DFT results

Formula & Space group & Case & Functional & Remark & Result \\
\hline
CaCd$_2$P$_2$ & No. 164 & - & AFQMC on cohesion (against r²SCAN+rVV10) & - & auxiliary-field quantum Monte Carlo correction to the cohesive energy -0.29 eV atom⁻¹ \\
Ir$_4$Si$_5$ & No. 11 & 600 K & DFT-r2SCAN & metallic, and in good metals electrons carry most of the heat; by r2SCAN, their part is 24 W/(m K) at 300 K; the lattice part leaves out scattering by electrons, so may be too high & lattice contribution to the thermal conductivity 3.8 W/m-K; monoisotopic lattice thermal conductivity 3.8 W/m-K; lattice thermal conductivity at a grain size of 100 nm 2.9 W/m-K; phononic thermal diffusivity 1.4 mm²/s; constant-volume heat capacity 2.75 MJ/(m³ K); heat-capacity-weighted anharmonic linewidth (% of frequency) 2.5 \\